Simulation summary

H2TeZr [R3m, #160] / HSE / E_form: -0.70 eV atom⁻¹
DyNO4 [Aem2, #39] / HSE / E_form: -1.71 eV atom⁻¹
IrPtScZr [F-43m, #216] / r²SCAN / E_form: -1.05 eV atom⁻¹
Nb4ZnSnC2 [P-6m2] / rev-vdW-DF2 (remark: doubtful: it includes the strain energy of another functional's geometry) / E_form: -0.42 eV atom⁻¹